First-principles data

| formula | space group | theory | result |
|---|---|---|---|
| Y₈Ge₅S | I-4 | r2SCAN meta-GGA | partial DOS of Y 4d states at EF per eV and Y atom 0.83; partial DOS of Ge 4s states at EF per eV and Ge atom 0.006; partial DOS of Ge 4p states at EF per eV and Ge atom 0.092; partial DOS of S 3p states at EF per eV and S atom 0.047 |
| MnAu6Zn8 | R-3 | r2SCAN meta-GGA | partial DOS of Mn 3d states at EF per eV and Mn atom 0.32; partial DOS of Au 5d states at EF per eV and Au atom 0.050; partial DOS of Zn 3d states at EF per eV and Zn atom 0.006 |
| Ni₅AuSe₈ | F-43m | r2SCAN meta-GGA | partial DOS of Ni 3d states at EF per eV and Ni atom 0.57; partial DOS of Au 5d states at EF per eV and Au atom 0.21; partial DOS of Se 4p states at EF per eV and Se atom 0.51 |
| Ba₂In₄GaGe₃ | P-4m2 | r2SCAN meta-GGA | partial DOS of Ge 4p states at EF per eV and Ge atom 0.17 |
| La₂Pd₂Pb | P4/mbm | r2SCAN meta-GGA | partial DOS of La 5d states at EF per eV and La atom 0.66; partial DOS of La 4f states at EF per eV and La atom 0.082; partial DOS of Pd 4d states at EF per eV and Pd atom 0.12; partial DOS of Pb 6s states at EF per eV and Pb atom 0.025; partial DOS of Pb 6p states at EF per eV and Pb atom 0.44 |
| ZrCrP | I4/mmm | r2SCAN meta-GGA | partial DOS of Zr 4d states at EF per eV and Zr atom 0.91; partial DOS of Cr 3d states at EF per eV and Cr atom 0.69; partial DOS of P 3p states at EF per eV and P atom 0.082 |
| ZrMo₃B₂C₂ | Amm2 | r2SCAN meta-GGA | partial DOS of Zr 4d states at EF per eV and Zr atom 0.25; partial DOS of Mo 4d states at EF per eV and Mo atom 0.57; partial DOS of B 2p states at EF per eV and B atom 0.051; partial DOS of C 2p states at EF per eV and C atom 0.19 |
| Sr₄Au₂Zn | R-3m | r2SCAN meta-GGA | partial DOS of Sr 4d states at EF per eV and Sr atom 1.01; partial DOS of Au 5d states at EF per eV and Au atom 0.051; partial DOS of Zn 3d states at EF per eV and Zn atom 0.007 |
| Sr₃Sn₂ | P4/mbm | r2SCAN meta-GGA | partial DOS of Sr 4d states at EF per eV and Sr atom 0.57; partial DOS of Sn 5s states at EF per eV and Sn atom 0.005; partial DOS of Sn 5p states at EF per eV and Sn atom 0.43 |
| SrNi2RhGa4 | R-3m | r2SCAN meta-GGA | partial DOS of Sr 4d states at EF per eV and Sr atom 0.27; partial DOS of Ni 3d states at EF per eV and Ni atom 0.56; partial DOS of Rh 4d states at EF per eV and Rh atom 0.51; partial DOS of Ga 4s states at EF per eV and Ga atom 0.062; partial DOS of Ga 4p states at EF per eV and Ga atom 0.26 |
| Mg₂RuZn | Imm2 | r2SCAN meta-GGA | partial DOS of Ru 4d states at EF per eV and Ru atom 0.75; partial DOS of Zn 3d states at EF per eV and Zn atom 0.009 |
| DyMn₄Al₈ | I4/mmm | r2SCAN meta-GGA | partial DOS of Dy 5d states at EF per eV and Dy atom 0.29; partial DOS of Mn 3d states at EF per eV and Mn atom 0.51; partial DOS of Al 3p states at EF per eV and Al atom 0.12 |
| MgZrTi3S8 | R-3m | r2SCAN meta-GGA | partial DOS of Zr 4d states at EF per eV and Zr atom 0.58; partial DOS of Ti 3d states at EF per eV and Ti atom 1.03; partial DOS of S 3p states at EF per eV and S atom 0.080 |
| MgAg₄Au₂ | P1 | r2SCAN meta-GGA | partial DOS of Ag 4d states at EF per eV and Ag atom 0.039; partial DOS of Au 5d states at EF per eV and Au atom 0.074 |
| ThCr2Si2-type LaCo₂Si₂ | - | r2SCAN meta-GGA | partial DOS of La 5d states at EF per eV and La atom 0.73; partial DOS of La 4f states at EF per eV and La atom 0.074; partial DOS of Co 3d states at EF per eV and Co atom 0.63; partial DOS of Si 3p states at EF per eV and Si atom 0.28 |
| HfNiPtCu | I-4m2 | r2SCAN meta-GGA | partial DOS of Hf 5d states at EF per eV and Hf atom 0.58; partial DOS of Ni 3d states at EF per eV and Ni atom 0.23; partial DOS of Pt 5d states at EF per eV and Pt atom 0.12; partial DOS of Cu 3d states at EF per eV and Cu atom 0.097 |
| Mg₅AuZn₄ | P4/mmm | r2SCAN meta-GGA | partial DOS of Au 5d states at EF per eV and Au atom 0.042; partial DOS of Zn 3d states at EF per eV and Zn atom 0.004 |
| Sr2Rh4Sn3 | Cmce | r2SCAN meta-GGA | partial DOS of Sr 4d states at EF per eV and Sr atom 0.24; partial DOS of Rh 4d states at EF per eV and Rh atom 0.44; partial DOS of Sn 5s states at EF per eV and Sn atom 0.054; partial DOS of Sn 5p states at EF per eV and Sn atom 0.32 |
| CmAuAl₄Ge₂ | R-3m | r2SCAN meta-GGA | Cm-6d N(EF) in states per eV per Cm atom 0.42; Cm-5f N(EF) in states per eV per Cm atom 0.082; partial DOS of Au 5d states at EF per eV and Au atom 0.023; partial DOS of Al 3p states at EF per eV and Al atom 0.11; partial DOS of Ge 4s states at EF per eV and Ge atom 0.015; partial DOS of Ge 4p states at EF per eV and Ge atom 0.11 |
| LaMg₅Ag₂ | Immm | r2SCAN meta-GGA | partial DOS of La 5d states at EF per eV and La atom 1.56; partial DOS of La 4f states at EF per eV and La atom 0.12; partial DOS of Ag 4d states at EF per eV and Ag atom 0.038 |
| PdCuAuGa | Pmmm | r2SCAN meta-GGA | partial DOS of Pd 4d states at EF per eV and Pd atom 0.39; partial DOS of Cu 3d states at EF per eV and Cu atom 0.15; partial DOS of Au 5d states at EF per eV and Au atom 0.16; partial DOS of Ga 4s states at EF per eV and Ga atom 0.073; partial DOS of Ga 4p states at EF per eV and Ga atom 0.61 |
| Y2Zn2Al | Immm | r2SCAN meta-GGA | partial DOS of Y 4d states at EF per eV and Y atom 1.37; partial DOS of Zn 3d states at EF per eV and Zn atom 0.015; partial DOS of Al 3p states at EF per eV and Al atom 0.36 |
| Ca₂IrCu₃ | R-3m | r2SCAN meta-GGA | partial DOS of Ca 3d states at EF per eV and Ca atom 0.21; partial DOS of Ir 5d states at EF per eV and Ir atom 0.29; partial DOS of Cu 3d states at EF per eV and Cu atom 0.076 |
| ordered BaMg₀.₅Zn₀.₅ | P4/mmm | r2SCAN meta-GGA | partial DOS of Ba 5d states at EF per eV and Ba atom 0.96; partial DOS of Zn 3d states at EF per eV and Zn atom 0.004 |
| La2IrZn | P21/m | r2SCAN meta-GGA | partial DOS of La 5d states at EF per eV and La atom 1.04; partial DOS of La 4f states at EF per eV and La atom 0.10; partial DOS of Ir 5d states at EF per eV and Ir atom 0.28; partial DOS of Zn 3d states at EF per eV and Zn atom 0.009 |
| Hf₂V₃Mo | R-3m | r2SCAN meta-GGA | partial DOS of Hf 5d states at EF per eV and Hf atom 1.05; partial DOS of V 3d states at EF per eV and V atom 1.39; partial DOS of Mo 4d states at EF per eV and Mo atom 0.30 |
| BaAg₂In₆ | P4/mmm | r2SCAN meta-GGA | partial DOS of Ba 5d states at EF per eV and Ba atom 0.42; partial DOS of Ag 4d states at EF per eV and Ag atom 0.041; partial DOS of In 5s states at EF per eV and In atom 0.082; partial DOS of In 5p states at EF per eV and In atom 0.29 |
| Tm3Fe2Ge3 | Cmcm | r2SCAN meta-GGA | partial DOS of Tm 5d states at EF per eV and Tm atom 0.39; partial DOS of Fe 3d states at EF per eV and Fe atom 0.96; partial DOS of Ge 4s states at EF per eV and Ge atom 0.010; partial DOS of Ge 4p states at EF per eV and Ge atom 0.11 |
| YAg₃Zn₂ | P6₃/mmc | r2SCAN meta-GGA | partial DOS of Y 4d states at EF per eV and Y atom 1.05; partial DOS of Ag 4d states at EF per eV and Ag atom 0.045; partial DOS of Zn 3d states at EF per eV and Zn atom 0.008 |
| TmPdAs | Pnma | r2SCAN meta-GGA | partial DOS of Tm 5d states at EF per eV and Tm atom 0.031; partial DOS of Pd 4d states at EF per eV and Pd atom 0.005; partial DOS of As 4s states at EF per eV and As atom 0.001; partial DOS of As 4p states at EF per eV and As atom 0.004 |
| Fe6RhIr | P4/mmm | r2SCAN meta-GGA | partial DOS of Fe 3d states at EF per eV and Fe atom 0.24; partial DOS of Rh 4d states at EF per eV and Rh atom 0.17; partial DOS of Ir 5d states at EF per eV and Ir atom 0.23 |
| In₅Sn₂Bi₄ | P2/m | r2SCAN+rVV10 | partial DOS of In 5s states at EF per eV and In atom 0.090; partial DOS of In 5p states at EF per eV and In atom 0.24; partial DOS of Sn 5s states at EF per eV and Sn atom 0.075; partial DOS of Sn 5p states at EF per eV and Sn atom 0.33; partial DOS of Bi 6s states at EF per eV and Bi atom 0.028; partial DOS of Bi 6p states at EF per eV and Bi atom 0.37 |